DFT results

At the r²SCAN level, SmPdSn (Pnma) (remark: 4f levels left out) shows an E_above_hull of 0.0 meV per atom, a DOS at the Fermi level of 0.54 per eV per atom, a bare Sommerfeld coefficient of 3.78 mJ/(mol K²), a density of 9.09 g/cm³ and a SOC-corrected formation energy of -0.980 eV per atom.